| Compound | Space group | Case | Method | Remark | Result |
|---|---|---|---|---|---|
| NbCuF6 | No. 163 | - | r2SCAN | - | mn* parallel to the (001) plane 5.7 m0; electron effective mass along the c axis 11 m0 |
| Fe9Nb2Zr | No. 166 | neutral iron-on-niobium antisite defect, 36-atom cell, μi = μi(pure element) | r2SCAN | doubtful: it includes the strain energy of another functional's geometry | formation energy -0.24 eV |
| Pd4Y3La | No. 6 | - | r2SCAN | - | Re(ε) at 633 nm -1.9; dielectric loss factor ε″ at 633 nm wavelength 16 |
| Zn2La8Ge | No. 12 | - | r2SCAN | - | Re(ε) at 633 nm -9.8; dielectric loss factor ε″ at 633 nm wavelength 23 |
| Ag2Ga2TeS3 | C2 | Si on Ga's site, in the growth that favours it most | r²SCAN with HSE06 band edges | - | formation energy for EF in the middle of the band gap 0.54 eV |
| Al2BaGeS6 | No. 1 | T = 600 K | r2SCAN | - | median phonon MFP for thermal transport 3.6 nm; v_median of heat-carrying phonons 1.8 km s⁻¹; median phonon scattering time for heat-carrying modes 1.9 ps |
| Cd3Sr2BaO6 | No. 5 | - | MACE-MPA-0 (machine-learned potential) | - | lowest zone-centre optic mode frequency (negative when imaginary) 24.76 cm⁻¹ |
| Np3LaK4Te8 | No. 166 | - | r²SCAN+rVV10 | - | net magnetic moment μ 0.75 Bohr magnetons per atom |
| TcNi2 | Immm | - | r2SCAN | - | theoretical electronic band gap 0.00 eV |
| Zn2Cd2STe3 | No. 25 | - | PBEsol | - | bulk modulus B0 50 GPa |
| Bi3Ba7O2 | No. 139 | - | r²SCAN+rVV10 | - | bare conduction-electron plasma energy Ep 1.83 eV; lowest unscreened intraband plasma energy over electric-field directions 1.21 eV; first (lowest) plasmon energy 7.62 eV; solar energy absorption of an opaque layer 70 %; VLT (10 nm film) 46 %; hyperbolic bandwidth 0.00 eV |
| Np2SrCsO7 | No. 123 | - | r2SCAN | - | effective density of states in the valence band at room temperature 1.6e+20 per cm³; energy offset ΔE to the next same-spin valence band 0.00 eV; ΔE to VB top of opposite spin 0.60 eV |
| Ir2RuW | No. 123 | at the lattice parameters of WRuNi2 | r2SCAN | - | theoretical electronic band gap 0.00 eV |
| ZnHgSeS | No. 160 | - | G0W0@r²SCAN (with r²SCAN's spin-orbit coupling added) | - | theoretical direct QP gap (G₀W₀+SOC) 1.23 eV; theoretical minimum direct gap minus fundamental gap from G0W0 with spin-orbit coupling 0.00 eV |
| La4RuIr2 | C2/m | - | r2SCAN | - | elastic constant C44 18.9 GPa; elastic constant C55 25.1 GPa; elastic constant C66 16.2 GPa; elastic constant C15 11.7 GPa; elastic constant C25 -8.3 GPa; elastic constant C35 9.0 GPa |
| Cs2Te3 | No. 36 | - | r²SCAN+rVV10 | - | elastic constant C44 6.2 GPa; elastic constant C55 11.2 GPa; elastic constant C66 9.4 GPa |